DFT results

1. tetragonal ZrTaN₂ [P4/mmm]: DFT (PBEsol) unit-cell volume 44.36 Å³, number of atoms in the cell 4
2. monoclinic CaP₂ [P2₁/m]: HISS unit-cell volume (Z = 2) 122.6 Å³
3. trigonal Mg₂SiSe₄ [P-3m1]: r2SCAN meta-GGA unit-cell volume (Z = 2) 326.4 Å³, volume per atom 23.31 Å³
4. orthorhombic Fr₄ICl₃ [Cmmm]: r2SCAN+rVV10 unit-cell volume 767.4 Å³, number of formula units Z 2
5. B2 AuMg: PET-MAD-S 1.6 (machine-learned potential) unit-cell volume 35.24 Å³, number of formula units Z 1
6. monoclinic K₂Ac₂NpS₆ [C2/m]: r2SCAN+rVV10 unit-cell volume (22 atoms) 698.3 Å³, volume per atom 31.74 Å³
7. tetragonal MgTaIr₂ [P4/mmm]: r2SCAN meta-GGA unit-cell volume 62.44 Å³, number of formula units Z 1
8. orthorhombic Ag₆InSb [Pmm2]: r2SCAN meta-GGA unit-cell volume (8 atoms) 151.1 Å³
9. orthorhombic PdAuSn₈ [C222]: DFT (PBEsol) unit-cell volume (Z = 2) 483.5 Å³, volume per atom 24.17 Å³
10. orthorhombic BaSrHf₂O₆ [Cmmm]: DFT (PBE) unit-cell volume 290.3 Å³, number of atoms in the cell 20, volume per atom 14.52 Å³
11. monoclinic Sc₄Pt₂GeAs [Pm]: r2SCAN meta-GGA unit-cell volume (Z = 1) 153.2 Å³
12. rhombohedral Sc₆TeSe₁₂ [R-3]: DFT (PBEsol) unit-cell volume (hexagonal axes, Z = 3) 1350 Å³, volume per atom 23.68 Å³
13. tetragonal MgMoAu₂ [P4/mmm]: DFT-LDA unit-cell volume 64.12 Å³, number of formula units Z 1
14. orthorhombic TeO₂ [Fdd2]: PET-MAD-S 1.6 (machine-learned potential) unit-cell volume 380.6 Å³, number of formula units Z 8, volume per atom 15.86 Å³
15. tetragonal Ca₂ScAg₃ [P4/mmm]: HSEsol unit-cell volume (Z = 1) 137.8 Å³
16. monoclinic Ge₂Si₃ [C2/c]: PET-MAD-S 1.6 (machine-learned potential) unit-cell volume 422.5 Å³, number of formula units Z 4
17. orthorhombic VCoAl [Cmcm]: r2SCAN meta-GGA unit-cell volume 144.6 Å³, number of formula units Z 4
18. BaZr2O5 [C2/m]: r2SCAN meta-GGA unit-cell volume (Z = 6) 732.0 Å³
19. rhombohedral Rb₄CdAsP [R3m]: PET-OMat-S+D3(BJ) (machine-learned potential) unit-cell volume (hexagonal axes) 854.8 Å³, number of formula units Z 3
20. monoclinic MnV₂O₆ [C2]: r2SCAN+U unit-cell volume (Z = 2) 419.0 Å³, volume per atom 23.28 Å³
21. monoclinic Rb₂H₂SSe [Pm]: optB88-vdW unit-cell volume 162.2 Å³, number of atoms in the cell 6
22. AuAlTe2 [P-3m1]: DFT-LDA unit-cell volume 93.06 Å³, number of formula units Z 1
23. orthorhombic Sr₂PdNiAs₄ [Amm2]: r2SCAN meta-GGA unit-cell volume 337.0 Å³, number of formula units Z 2
24. tetragonal Ga₄PAs₂Sb [I-4]: DFT (PBEsol) unit-cell volume 373.2 Å³, number of formula units Z 2, volume per atom 23.32 Å³